DFT results

Calculations on orthorhombic Ba2Fe2O5 [Pmma] with r2SCAN+U yield a unit cell volume (Z = 2) of 265.9 Å³ and a volume per atom of 14.77 Å³. Calculations on orthorhombic B5Ba10CuN12 [Imma] with r2SCAN+rVV10 yield a unit cell volume (112 atoms) of 2202 Å³. Calculations on rhombohedral CdCl6K2Zn [R-3] with r2SCAN+rVV10 yield a unit cell volume (hexagonal axes) of 738.6 Å³, a number of atoms in the cell of 30 and a volume per atom of 24.62 Å³. Calculations on tetragonal Fe3V [I4/mmm] with PBEsol (remark: doubtful) yield a unit cell volume (Z = 2) of 90.60 Å³. Calculations on CdHgSeTe [P3m1] with TPSS yield a unit cell volume (4 atoms) of 133.5 Å³. Calculations on ScNbOSe3 [C2/m] with r2SCAN+rVV10 yield a unit cell volume (24 atoms) of 439.7 Å³. Calculations on hexagonal CuMn3Ta2 [P6_3/mmc] with r²SCAN yield a unit cell volume of 171.0 Å³, a number of formula units Z of 2 and a volume per atom of 14.25 Å³. With r2SCAN+U, we obtain for orthorhombic GeO4W [Cmmm] a unit cell volume of 125.0 Å³, a number of atoms in the cell of 12 and a volume per atom of 10.42 Å³. With GAM, we obtain for high-temperature tetragonal La2NiO4 a unit cell volume of 196.1 Å³ and a number of atoms in the cell of 14. With PET-OMAD-S (machine-learned potential), we obtain for orthorhombic RuSn4 [Ccce] a unit cell volume of 458.6 Å³ and a number of atoms in the cell of 20. With rev-vdW-DF2, we obtain for monoclinic LiOH·H2O [C2/m] a unit cell volume of 183.1 Å³, a number of formula units Z of 4 and a volume per atom of 7.630 Å³. Calculations on LaFeAl2O6 [Fm-3m] with RPBE (remark: not the ground state) yield a unit cell volume of 432.5 Å³, a number of formula units Z of 4 and a volume per atom of 10.81 Å³. With PBEsol, we obtain for cubic Mn7Sn [Fm-3m] (remark: doubtful) a unit cell volume (32 atoms) of 389.5 Å³. With r²SCAN, we obtain for tetragonal Ca2Mg5Pd3 [P4/mbm] a unit cell volume (Z = 2) of 424.0 Å³. With PBEsol, we obtain for BaSrTiSnO6 [F-43m] a unit cell volume (Z = 4) of 517.8 Å³ and a volume per atom of 12.94 Å³. With revPBE, we obtain for monoclinic S3TeZn4 [Cm] a unit cell volume (16 atoms) of 368.3 Å³.